Calculated properties

| Formula | Symmetry | Functional | Remark | Result |
|---|---|---|---|---|
| Ag7NbO24S6 | R-3 | r2SCAN | - | C11 71.3 GPa; C12 41.1 GPa; C13 38.5 GPa; C33 52.6 GPa; C44 17.1 GPa; C14 -5.5 GPa |
| Sc6BiAs2P3 | C2/m | r2SCAN | - | C46 -8.8 GPa |
| AlGaPdRh | P4mm | r2SCAN | - | C11 298 GPa; C12 106 GPa; C13 169 GPa; C33 198 GPa; C44 77.5 GPa; C66 73.9 GPa |
| AgCoCrF6 | P-31c | r²SCAN+U | - | C11 110 GPa; C12 65.4 GPa; C13 44.2 GPa; C33 51.2 GPa; C44 16.1 GPa; C15 5.2 GPa |
| FeO7S | P-1 | r²SCAN+rVV10 | - | C11 65.7 GPa; C12 5.5 GPa; C13 6.2 GPa; C22 91.9 GPa; C23 5.3 GPa; C33 19.6 GPa |
| AgCaO8W2 | P-1 | r2SCAN | - | C24 10.5 GPa; C25 -14.9 GPa; C26 -3.0 GPa; C34 12.3 GPa; C35 0.0 GPa; C36 -6.3 GPa |
| Au5CuMg4 | P4/mmm | r2SCAN | - | C11 118 GPa; C12 91.9 GPa; C13 93.8 GPa; C33 117 GPa; C44 58.7 GPa; C66 60.4 GPa |
| Al9Mg2Sr3 | Immm | r2SCAN | - | C11 106 GPa; C12 42.4 GPa; C13 24.1 GPa; C22 77.9 GPa; C23 30.4 GPa; C33 89.9 GPa |
| Ir3LaSi2 | Imma | r2SCAN | - | C44 135 GPa; C55 90.0 GPa; C66 86.0 GPa |
| Sb2S6O21 | P-1 | r²SCAN+rVV10 | - | C24 6.5 GPa; C25 -1.6 GPa; C26 -2.8 GPa; C34 3.6 GPa; C35 -1.7 GPa; C36 -2.5 GPa |
| F5MnSr | C2/c | r²SCAN+U | elastically unstable | C11 113 GPa; C12 32.9 GPa; C13 54.3 GPa; C22 36.5 GPa; C23 36.7 GPa; C33 98.7 GPa |
| Fe2GaNi5 | Fmmm | r2SCAN | - | C11 340 GPa; C12 166 GPa; C13 80.9 GPa; C22 269 GPa; C23 172 GPa; C33 325 GPa |
| Sc5Se4Sn | I4/m | r2SCAN | - | C11 169 GPa; C12 44.6 GPa; C13 26.6 GPa; C33 189 GPa; C44 32.2 GPa; C66 49.1 GPa |
| LaY3Ru | Cm | r2SCAN | - | C11 59.9 GPa; C12 30.3 GPa; C13 24.0 GPa; C22 81.1 GPa; C23 46.5 GPa; C33 49.6 GPa |
| N2O6Tl | P1 | r2SCAN | - | C11 20.8 GPa; C12 4.2 GPa; C13 4.7 GPa; C22 18.5 GPa; C23 8.8 GPa; C33 20.2 GPa |
| Al2Ir3Sc | P4/mmm | r2SCAN | - | C11 371 GPa; C12 109 GPa; C13 199 GPa; C33 247 GPa; C44 121 GPa; C66 121 GPa |